| Crystal | Symmetry | Functional | Result |
|---|---|---|---|
| HgSCl | P-3m1 | r2SCAN+rVV10 | unit cell volume (Z = 2) 171.5 Å³ |
| AlB$_2$ | P6/mmm, #191 | PBEsol | conventional cell volume 25.39 Å³; number of formula units Z 1; volume per atom 8.463 Å³ |
| SrW$_2$S$_6$ | C2/m, #12 | r2SCAN | cell volume (Z = 2) 429.4 Å³ |
| Ba$_3$Al$_2$SnGe | Imm2, #44 | r2SCAN | unit cell volume 477.7 Å³; number of atoms in the cell 14 |
| Mg$_3$Zn$_3$In$_8$ | Immm, #71 | r2SCAN | cell volume V 637.3 Å³; number of formula units Z 2 |
| HfPbO$_4$ | Pmmm, #47 | PBEsol | unit cell volume 159.2 Å³; number of atoms in the cell 12; volume per atom 13.27 Å³ |
| SnCl4 | P2/c | PET-MAD-S 1.6+D3(BJ) (machine-learned potential) | cell volume V (10 atoms) 265.8 Å³ |
| HfMoS4 | P-6m2 | rev-vdW-DF2 | conventional cell volume (6 atoms) 117.1 Å³ |